formula	symmetry	theory	Frohlich mass (hole) [m_e]	Frohlich mass (electron) [m_e]
CaAl4O7	C2/c	r2SCAN	3.4	0.44